Computed values

crystal & space group & functional & remark & result \\
\hline
Mn$_3$Lu$_2$Sb$_3$O$_{14}$ & C2/m & r²SCAN+U & the magnetic order is undecided & maximum atomic magnetic moment μ$_{max}$ 4.32 μ_B; saturation magnetic polarisation J$_s$ 0.18 T; min(E$_{non}$-FM) − E$_{FM}$ -1 meV per magnetic atom \\
CrIn$_2$O$_3$ & P2$_1$/c & r²SCAN+U & - & maximum atomic magnetic moment μ$_{max}$ 2.41 μ_B; saturation magnetic polarisation J$_s$ 0.00 T; magnitude of the spin polarization at the Fermi level 0.00 %; min(E$_{non}$-FM) − E$_{FM}$ -31 meV per magnetic atom \\
ZnCo$_2$Si & Fm-3m & r2SCAN & - & maximum atomic magnetic moment μ$_{max}$ 0.63 μ_B; saturation magnetic polarisation J$_s$ 0.00 T; magnitude of the spin polarization at the Fermi level 0.00 %; min(E$_{non}$-FM) − E$_{FM}$ -30 meV per magnetic atom \\
PdSiTeO6 & P312 & r2SCAN & - & maximum atomic magnetic moment μ$_{max}$ 1.38 μ_B; saturation magnetic polarisation J$_s$ 0.00 T; min(E$_{non}$-FM) − E$_{FM}$ -41 meV per magnetic atom \\
Ba5Zr2P3 & P3m1 & r2SCAN & the magnetic order is undecided & maximum atomic magnetic moment μ$_{max}$ 0.13 μ_B; saturation magnetic polarisation J$_s$ 0.06 T; magnitude of the spin polarization at the Fermi level 18 % \\
Zn$_3$Mn$_2$V$_5$ & Pmma & r2SCAN & the magnetic order is undecided & maximum atomic magnetic moment μ$_{max}$ 3.10 μ_B; saturation magnetic polarisation J$_s$ 0.08 T; magnitude of the spin polarization at the Fermi level 2 % \\
G-phase Ni$_{16}$Sc$_6$Ge$_7$ & - & r²SCAN+rVV10 & the magnetic order is undecided & maximum atomic magnetic moment μ$_{max}$ 0.04 μ_B; saturation magnetic polarisation J$_s$ 0.03 T; magnitude of the spin polarization at the Fermi level 1 %; min(E$_{non}$-FM) − E$_{FM}$ 2 meV per magnetic atom \\
Ac5Ir2O12 & C2/m & r2SCAN & - & maximum atomic magnetic moment μ$_{max}$ 0.60 μ_B; saturation magnetic polarisation J$_s$ 0.00 T; min(E$_{non}$-FM) − E$_{FM}$ -28 meV per magnetic atom \\